Computed values

crystal & space group & method & Curie–Weiss θ [K] \\
\hline
CrVO4-type TiPO4 & Cmcm & r2SCAN+U & -105 \\